Calculations on Li3Pd2Pt (space group P-3m1) with DFT-r2SCAN yield a ρ(300 K) for 8 nm × 8 nm wire from r2SCAN of 8.1 micro-ohm cm.
Calculations on orthorhombic BSeCl (space group Pnma, no. 62) with r2SCAN+rVV10 yield a magnetization M of 0.00 μB/atom.